ZrRhAl5 (space group P4/mmm), -2.4% biaxial strain in the (100) plane / AM05 / DOS near E_F (about ±0.2 eV) 0.323 states/eV per atom
Hg5Te4S (space group R3m) / r²SCAN+SOC (remark: The undoped crystal's own electrons and holes change the coefficient by 10 μV/K or more up to 10¹⁹ per cm³ at 300 K, up to 10²⁰ at 600 K and up to 10²⁰ at 900 K, and the second set's often at heavier doping and lower temperature too. Those values, of which some even have their sign reversed, hang on the gap, and on giving electrons and holes the same relaxation time. r2SCAN usually makes a gap too narrow) / thermopower S (undoped, T = 300 K) 13 uV/K / thermopower S (undoped, T = 900 K) -3 uV/K